Ca2SnO4 (010)/AgAlTe2 (103) junction by r²SCAN+rVV10 with HSE06 band edges => ΔE_v (Ca2SnO4 relative to AgAlTe2) -2.65 eV, ΔE_c (Ca2SnO4 relative to AgAlTe2) -0.13 eV
SrMgSn2Cl8 in P2/m by r²SCAN+rVV10 => conduction-band effective mass 0.81 mₑ
MgInAlS4 in P4122 by r²SCAN+rVV10 => density 3.46 g/cc, energy relative to competing phases 30 meV per atom, atomization energy per atom 4.13 eV per atom
Ba3SiSe2S2O in Cm by r²SCAN+D3(BJ)-ATM => maximum zone-centre phonon frequency ω_max of the modelled cell 884.2 cm⁻¹, formation energy referenced to the R3m phases of Ba3SiS4O and Ba3SiSe4O -4.777 meV per atom